Compound; Symmetry; Theory; Remark; Result
NiTaO4; I-4m2; r2SCAN+rVV10; doubtful: a missing or small moment may come from starting with too little spin, or none; unit cell volume (Z = 2) 135.9 Å³
TiNb2MoN4; P-6m2; GGA-PBE; -; unit cell volume (8 atoms) 83.34 Å³
HgI (mercurous iodide); I4/mmm; rVV10; -; unit cell volume (8 atoms) 326.4 Å³
CrPd2Cu2; C2/m; r²SCAN; -; "unit cell volume 135.6 Å³; number of formula units Z 2; volume per atom 13.56 Å³"
Tl2MgSiS4; I-42m; PET-OMAD-S (machine-learned potential); -; unit cell volume (Z = 2) 369.8 Å³
Al3NAsSb; P3m1; PET-OMat-S (machine-learned potential); -; unit cell volume (Z = 1) 122.9 Å³
tetragonal silver tetraiodomercurate; -; GGA-PBEsol; -; unit cell volume (Z = 2) 504.5 Å³
AgLi2F3; I4/mmm; GGA-PBEsol; -; "unit cell volume 139.9 Å³; number of formula units Z 2"
SrAuO2; C2/m; r²SCAN; -; "unit cell volume 254.2 Å³; number of formula units Z 4; volume per atom 15.89 Å³"
rock-salt strontium oxide; -; r2SCAN+rVV10; -; "unit cell volume (8 atoms) 135.8 Å³; volume per atom 16.98 Å³"
Si3O6I; C2/m; r²SCAN; -; "unit cell volume 1592 Å³; number of atoms in the cell 80"
ScAu4Sn; F-43m; GAM; -; "unit cell volume (Z = 4) 509.0 Å³; volume per atom 21.21 Å³"